DFT results

ZnSiF6·6H2O (R-3); r2SCAN+rVV10; m* of holes parallel to the (001) plane 8.4 m₀; hole effective mass along [001] 14 m₀